First-principles data

crystal & symmetry & case & method & remark & result \\
\hline
Sr$_{3}$SeS$_{2}$ & P$\bar{3}$m1, no. 164 & evaluated at temperature T = 300 K & r²SCAN+rVV10 & - & third-order force as a percentage of the second-order force for classical thermal displacements 18; percentage contribution of four-phonon processes to the scattering of heat-carrying phonons 9; wave-like tunneling share of κ$_{L}$ in percent 1 \\
Hf$_{2}$TiNi$_{9}$ & P4/mmm, no. 123 & - & r²SCAN & - & Bader partial charge averaged over Hf sites 1.61 e; Bader partial charge averaged over Ti sites 1.47 e; Bader partial charge averaged over Ni sites -0.52 e \\
Ag$_{2}$SnSeS$_{2}$ & Cmc2$_{1}$, no. 36 & Ag-on-Sn antisite defect & HSE06 & - & (+1/0) CTL above the VBM 0.09 eV; (+1/0) CTL below the CBM 0.95 eV \\
YNiHgSi2 & I-4m2 & - & SCAN & - & mean atomic volume 17.0 Å³/atom \\
La2AgGaSe5 & Cmc21 & - & r²SCAN+rVV10 & - & B/G ratio 2.25; longitudinal acoustic velocity 3.93 km/s; transverse sound velocity 2.07 km/s; mean acoustic wave velocity 2.32 km/s; characteristic Debye temperature Θ 237 K; minimum lattice contribution to the thermal conductivity 0.53 W/(m K) \\
AgBiMoO$_{5}$ & C2/c, no. 15 & - & r²SCAN shifted to the HSE06 gap & - & n (λ = 589 nm, E at 3° to a) 2.16; n(589 nm) nearly ⊥ ab 2.30; refractive index along the b axis at 589 nm 2.26 \\
amorphous Sn$_{0.13}$Sb$_{0.08}$Te$_{0.79}$ & - & - & r²SCAN+rVV10 & a learned potential made the glass; this method failed its lab check; its conductivities tend to be low & AF thermal conductivity at 300 K 0.163 W/(m K); D$_{th}$ at 300 K 0.141 mm²/s \\
Mg4In & I4/m & - & r²SCAN & - & imaginary part of the dielectric constant due to interband transitions at 0.5 eV 119; imaginary part of the dielectric constant due to interband transitions at 0.75 eV 95; imaginary part of the dielectric constant due to interband transitions at 1 eV 55; imaginary part of the dielectric constant due to interband transitions at 1.25 eV 44; imaginary part of the dielectric constant due to interband transitions at 1.5 eV 35; imaginary part of the dielectric constant due to interband transitions at 2 eV 13 \\
Ti$_{4}$ZnInC$_{2}$ & P$\bar{6}$m2, no. 187 & - & r²SCAN & - & reflectance (λ = 450 nm) 47 %; reflectance (λ = 550 nm) 46 %; reflectance (λ = 633 nm) 44 %; reflectance (λ = 650 nm) 43 % \\
Y$_{2}$Pd$_{2}$Sn & P4/mbm, no. 127 & - & r²SCAN & - & bare Drude plasma energy 4.18 eV; lowest bare plasma energy over all polarisations 3.41 eV; lowest volume plasmon energy E$_{p}$ 12.30 eV; solar absorptance α$_{s}$ (opaque) 43 %; light transmittance τ$_{v}$ of a 10 nm layer 28 %; spectral width of the indefinite-permittivity range 0.00 eV \\
MnPbO3 & R-3 & - & PBEsol & - & lowest zone-center optical phonon frequency (negative if imaginary) 84.03 cm^-1 \\
MgAlNbO$_{5}$ & P$\bar{1}$, no. 2 & - & the learned potential PET-MAD, at its own relaxed structure and not DFT's & - & MLIP-relaxed volume 10.30 Å³/atom; formation energy from a machine learning potential at its own optimized geometries -3.080 eV atom⁻¹; ΔE$_{MLIP}$ vs. competing phases (all phases MLIP-relaxed) 29 meV atom⁻¹ \\